Simulation summary

[r2SCAN+rVV10] Sn4TeS3 (P-1): compression modulus = 29 GPa
[r2SCAN+rVV10] strontium lanthanum oxide Sr2La2O5 (Cmce): compression modulus = 114 GPa
[DFT-r2SCAN] intermetallic ScPd3Al2 (P4/mmm): compression modulus = 149 GPa
[DFT-r2SCAN] CrNi12Ga3 (P4/mmm): compression modulus = 202 GPa